DFT results

PET-MAD-S 1.6 (machine-learned potential) predicts that AlPd₂Sr (Pmmn, #59) has a cell volume of 176.7 Å³ and a number of atoms in the cell of 8.
r2SCAN meta-GGA predicts that Ga₄InP₄Sb (Cm, #8) has a cell volume of 456.7 Å³ and a number of atoms in the cell of 20.
DFT-LDA predicts that PbHfSr₂O₆ (C2/m, #12) has a volume of the unit cell (Z = 2) of 275.3 Å³ and a volume per atom of 13.76 Å³.
HISS gives AlGa₂Ni₄Gd (R3̄m, #166) a unit cell volume (hexagonal axes) of 343.4 Å³ and a number of atoms in the cell of 24.
r2SCAN meta-GGA gives Al₅In₂As₄P₃ (R3m, #160) a volume of the conventional unit cell (hexagonal axes, 42 atoms) of 978.3 Å³.
r2SCAN meta-GGA gives W₆Zn₅K₄O₂₅ (R3, #146) a unit cell volume (hexagonal axes, 120 atoms) of 2005 Å³.
EAM (force field) predicts that CuCoPtPd (Pmmm) has a unit-cell volume of 51.80 Å³, a number of atoms in the cell of 4 and a volume per atom of 12.95 Å³.
HSE06 hybrid DFT predicts that Co9InSn2 (P-3m1) (remark: doubtful) has a cell volume (Z = 1) of 172.1 Å³ and a volume per atom of 14.34 Å³.
SevenNet-0 (machine-learned potential) gives NiCo₄Si₁₀ (Immm, #71) a conventional cell volume of 388.1 Å³ and a number of formula units Z of 2.
optB88-vdW predicts that VSnS₄ (R3m, #160) has a unit-cell volume (hexagonal axes, 18 atoms) of 363.4 Å³ and a volume per atom of 20.19 Å³.
r2SCAN meta-GGA gives Mo₃AsP₂ (R32, #155) a unit cell volume (hexagonal axes, 18 atoms) of 270.2 Å³ and a volume per atom of 15.01 Å³.
SevenNet-0 (machine-learned potential) gives Cu₉NiPt₂ (P4/mmm, #123) a unit cell volume (12 atoms) of 149.1 Å³.
DFT (PBEsol) predicts that AgAuPdSc (I4̄m2, #119) has a unit cell volume of 132.3 Å³ and a number of atoms in the cell of 8.
vdW-DF-cx gives TaMoN2 (Imm2) a unit cell volume of 82.93 Å³ and a number of formula units Z of 2.
DFT (PBEsol) gives ZnMgCa₂N (P4/mmm, #123) a volume of the conventional unit cell (5 atoms) of 99.85 Å³.
MACE-MPA-0 (machine-learned potential) predicts that BiNi₃ (Fmmm, #69) has a cell volume V (Z = 4) of 224.3 Å³.
r2SCAN meta-GGA predicts that Mo2Co3Si (P63/mmc) has a cell volume V (Z = 2) of 141.8 Å³.
rev-vdW-DF2 gives GaCuPdIr (F4̄3m, #216) a unit-cell volume of 220.5 Å³ and a number of formula units Z of 4.
PET-OMAD-S (machine-learned potential) gives VP (P6̄m2, #187) a cell volume V (Z = 1) of 25.73 Å³.
r²SCAN+rVV10 predicts that Rb₂ThS₄H₂ (C2/m, #12) has a volume of the unit cell of 459.7 Å³ and a number of atoms in the cell of 18.
DFT (PBEsol) predicts that Cu₄MgAs₂ (P4₂/mnm, #136) has a conventional cell volume of 203.8 Å³, a number of atoms in the cell of 14 and a volume per atom of 14.56 Å³.
optB88-vdW gives rock-salt CaO (Fm-3m) a cell volume of 110.2 Å³ and a number of formula units Z of 4.
SevenNet-0 (machine-learned potential) gives WO₃ (P2₁/c, #14) a unit cell volume (Z = 4) of 229.2 Å³.
HSE06 hybrid DFT predicts that NpSi₃ (P4/mmm, #123) has a unit cell volume (Z = 1) of 67.01 Å³.
r2SCAN meta-GGA predicts that Cr₂Zr (Cmcm, #63) has a cell volume V of 399.1 Å³ and a number of formula units Z of 8.
r2SCAN meta-GGA gives CdZnZrY (I4/mmm, #139) a unit cell volume (Z = 4) of 353.1 Å³.
r2SCAN meta-GGA gives PdB (P6₃/mmc, #194) a cell volume V (Z = 2) of 43.00 Å³.
DFT (PBEsol) predicts that Zn₃CrZr₂ (R3̄m, #166) has a volume of the unit cell (hexagonal axes, Z = 3) of 285.4 Å³ and a volume per atom of 15.85 Å³.
r2SCAN meta-GGA predicts that CsAlO₄Te (Pna2₁, #33) has a volume of the conventional unit cell of 564.2 Å³ and a number of atoms in the cell of 28.
r²SCAN+rVV10 predicts that BiGa₂NaKSb₇ (Pmn2₁, #31) has a unit-cell volume (24 atoms) of 759.6 Å³ and a volume per atom of 31.65 Å³.
r2SCAN meta-GGA gives In₂YSr (P4/mmm, #123) a cell volume of 117.8 Å³ and a number of formula units Z of 1.
PET-OMat-S (machine-learned potential) gives Mo₃CP (Cmcm, #63) a unit cell volume (Z = 4) of 258.6 Å³.